| Formula | Space group | Method | Shear modulus [GPa] | Young's modulus [GPa] |
|---|---|---|---|---|
| AsLa<sub>6</sub>S<sub>5</sub> | C2/m | GGA-PBEsol | 44 | 113 |